r²SCAN predicts that Na<sub>3</sub>Ag<sub>3</sub>As<sub>2</sub> (sodium silver arsenide) (space group R-3m) has an electron band mass of 0.20 m_e.
PBEsol gives Ca3WO6 (space group P21/c) (+1.5% biaxial strain in the (100) plane, other dimensions held) an electron band mass of 1.09 m_e.
r2SCAN+U predicts that K<sub>2</sub>LiVF<sub>6</sub> (potassium lithium vanadium fluoride) (space group Fm-3m) has an electron band mass of 23.00 m_e.
r2SCAN+rVV10 predicts that CsYCdS<sub>3</sub> (cesium yttrium cadmium sulfide) (space group Cmcm) has an electron band mass of 0.73 m_e.
r2SCAN+U predicts that Ba<sub>2</sub>NiF<sub>6</sub> (barium nickel fluoride) (space group I4/mmm) has an electron band mass of 6.20 m_e.
GLLB-SC gives BiSbTe<sub>2</sub>Cl<sub>2</sub> (space group Pm) an electron band mass of 0.22 m_e.
PBEsol+SOC gives LiY<sub>2</sub>O<sub>3</sub>H (space group Immm) an electron band mass of 0.50 m_e.
PBEsol predicts that Cs<sub>2</sub>GeS<sub>3</sub> (space group C2/m) has an electron band mass of 1.58 m_e.
r²SCAN gives Ca<sub>2</sub>WO<sub>5</sub> (calcium tungsten oxide) (space group Pnma) an electron band mass of 1.30 m_e.
r²SCAN predicts that Hg<sub>2</sub>Mg<sub>3</sub>S<sub>4</sub>Se (space group R3m) (shear strain of +1.5% between the [11-20] and [0001] directions) has an electron band mass of 0.16 m_e.
r²SCAN predicts that NaCuAlF<sub>6</sub> (sodium copper aluminum fluoride) (space group P-31c) has an electron band mass of 31.00 m_e.
TASK gives KCaAs (potassium calcium arsenide) (space group P4/nmm) an electron band mass of 0.95 m_e.
r²SCAN gives BaCaMo<sub>2</sub>O<sub>8</sub> (barium calcium molybdenum oxide) (space group I-4m2) an electron band mass of 1.30 m_e.
r²SCAN gives NaTlFe<sub>2</sub>S<sub>4</sub> (sodium thallium iron sulfide) (space group C2) (remark: doubtful: it relaxed to a cell whose proportions differ from the given one's by over 8%) an electron band mass of 2.67 m_e.
r²SCAN gives BaCa(CO3)2 (space group P21/m) an electron band mass of 1.70 m_e.
r2SCAN+rVV10 predicts that RbBr2Cl (space group R3m) has an electron band mass of 1.20 m_e.
r2SCAN+rVV10 gives SmDyS2I2 (space group Pmm2) an electron band mass of 0.96 m_e.
r2SCAN+U predicts that KNiCl<sub>3</sub> (potassium nickel chloride) (space group P6<sub>3</sub>/mmc) has an electron band mass of 9.10 m_e.
r2SCAN+U predicts that Li3Ni(BO3)2 (space group P-1) has an electron band mass of 44.00 m_e.
r²SCAN gives LiTiRhSn intermetallic (space group F-43m) an electron band mass of 0.91 m_e.
r2SCAN+rVV10 gives K<sub>2</sub>NaNbSe<sub>4</sub> (potassium sodium niobium selenide) (space group I-42m) an electron band mass of 1.00 m_e.
r2SCAN+D3(BJ) predicts that Mg<sub>2</sub>Al<sub>2</sub>Se<sub>5</sub> (magnesium aluminum selenide) (space group P-3m1) has an electron band mass of 0.21 m_e.
r2SCAN+rVV10 predicts that Cs<sub>2</sub>NaInP<sub>2</sub> (cesium sodium indium phosphide) (space group Ibam) has an electron band mass of 0.63 m_e.
HSE06 predicts that LiLuCl<sub>4</sub> (lithium lutetium chloride) (space group I4<sub>1</sub>/a) has an electron band mass of 1.84 m_e.
PBEsol gives Mg<sub>2</sub>Mn<sub>2</sub>S<sub>3</sub>Se (space group Cm) an electron band mass of 1.33 m_e.
r2SCAN+U predicts that TlSr<sub>2</sub>MnO<sub>5</sub> (thallium strontium manganese oxide) (space group P4/mmm) has an electron band mass of 0.59 m_e.
LDA gives LiKMoO4 (space group I-4) (remark: doubtful) an electron band mass of 2.57 m_e.
r2SCAN+rVV10 predicts that AuIn<sub>5</sub>Se<sub>8</sub> (gold indium selenide) (space group C2) has an electron band mass of 0.11 m_e.
LDA predicts that Bi<sub>2</sub>As<sub>2</sub>STe<sub>5</sub> (space group R3m) has an electron band mass of 0.11 m_e.
r²SCAN gives Sr<sub>2</sub>CaTi<sub>3</sub>O<sub>9</sub> (strontium calcium titanium oxide) (space group P4/mmm) an electron band mass of 0.69 m_e.
BEEF-vdW gives Sb<sub>2</sub>Se<sub>2</sub>ICl (space group C2/m) an electron band mass of 0.32 m_e.
PBEsol+D3(BJ) predicts that Na2TlPO4 (space group I-42m) has an electron band mass of 0.67 m_e.